{"formula": "L12 Pt3In", "sg": "Pm-3m", "case": "at T = 600 K", "xc": "r2SCAN meta-GGA", "third-order force as a percentage of the second-order force for classical thermal displacements": 24, "4ph percentage of the scattering rate of heat-carrying modes": 15, "coherence contribution to lattice thermal conductivity in percent": 9}
{"formula": "half-Heusler FeZrTe", "case": "at T = 600 K", "xc": "r2SCAN meta-GGA", "third-order force as a percentage of the second-order force for classical thermal displacements": 16, "4ph percentage of the scattering rate of heat-carrying modes": 8, "coherence contribution to lattice thermal conductivity in percent": 2}